DFT results

Compound & Symmetry & Theory & Remark & Result \\
\hline
Gd16Si7O36(AsO4) & P1 & DFT-r2SCAN & - & cell volume 835.8 Å³; number of formula units Z 1; volume per atom 13.06 Å³ \\
V₅Ru & Cmmm & SevenNet-0 (machine-learned potential) & doubtful: it relaxed to a cell whose proportions differ from the given one's by over 8% & unit cell volume 161.4 Å³; number of atoms in the cell 12; volume per atom 13.45 Å³ \\